Crystal, Space group, Theory, Result
Ba2OTe, P4/nmm, r2SCAN+rVV10, unit-cell volume 287.5 Å³; number of atoms in the cell 8
Ti2GaC, R3m, PBEsol, "unit cell volume (hexagonal axes, Z = 3) 160.3 Å³; volume per atom 13.36 Å³"
CoAlCrBSe6, P3, r2SCAN+rVV10, cell volume V (Z = 8) 1618 Å³; volume per atom 20.23 Å³
Hg2PtI6, P21/c, r2SCAN+rVV10, unit-cell volume (18 atoms) 666.0 Å³